Na2ZnGaH2 (R3m) | r2SCAN meta-GGA | net spin moment 0.0 μB/atom
tetragonal Si(OH)4 (I-4) | r2SCAN+rVV10 | computed smallest direct gap 6.73 eV
tetragonal LiCu2TaTe4 (I-42m) | r2SCAN+rVV10 | exfoliation energy 19.1 meV/Å²
cubic Ti3HgH3 (Pm-3n) | r2SCAN meta-GGA | formation energy from the elements -0.4 eV atom⁻¹
tetragonal Mg4ReN5 (I4/m) | r2SCAN+rVV10 | electron effective mass for density of states calculations 0.76 m_e | lightest principal electron mass 0.25 m_e | effective electron mass mn* in the direction of largest mass 0.66 m_e | energy separation to the next conduction band at the CBM 1.24 eV | valence-band DOS effective mass 1.00 m_e | mh* along the lightest direction 0.50 m_e
B32 LiAl | DFT (PBE) | N(E) within ~0.2 eV of EF 0.180 states/eV per atom | Fermi-surface average of vF 5.537 10⁵ m/s
trigonal CaAl2C2 (P-3m1) | r2SCAN meta-GGA | effective hole mass mh* along the direction of largest mass 1.22 m_e | valence-band DOS effective mass 1.70 m_e | energy separation between the highest and second-highest valence bands at the VBM k-point 0.00 eV | minimum VB1–VB2 splitting over states near the VBM 0.00 eV | limited DOS effective mass of electrons 1.32 m_e
hexagonal NaY3SiS7 (P63) | r2SCAN+rVV10, for one domain at 0 K | magnitude of d33 along [001] 40.5 pC/N
MgMn2As2 (P-3m1) | HSE06 hybrid DFT | computed smallest direct gap 1.83 eV
rhombohedral ZnScGaO4 (R3m) | HSE06 hybrid DFT | computed smallest direct gap 4.25 eV
monoclinic Li2CoO3 (C2/m) | r2SCAN meta-GGA | formation energy from the elements -1.7 eV atom⁻¹
tetragonal ThTe5 (P4/mcc) | r2SCAN+rVV10 | crystal density 6.76 g/cm3 | cohesive energy per atom 3.72 eV atom⁻¹ | DOS(EF) 0.608 per eV per atom
monoclinic Ba2GaGeN (P21/m) | DFT (PBE) | crystal density 5.22 g/cm3 | signed distance to the hull of all other phases (positive above) -36 meV/atom | cohesive energy per atom 3.69 eV atom⁻¹ | DOS(EF) 0.04 per eV per atom
rhombohedral CaCdC2O6 (R-3), constrained to the CaMgC2O6 lattice | DFT (PBE) | directionally averaged hole effective mass (harmonic mean) 1.807 m_e
NaN3 (R-3m), started as R-3m | vdW-DF-C09 (remark: without LO-TO splitting) | highest optical phonon frequency at Γ 2134 cm-1
trigonal Pt2CuAl (P3m1) | r2SCAN meta-GGA | elastic constant C13 126.3 GPa | elastic constant C33 341.5 GPa | elastic constant C44 53.56 GPa | ħω_p (directional average) 5.727 eV | Drude ħω_p (ab-plane component) 6.595 eV | bare c-axis plasma frequency ωp,c 3.379 eV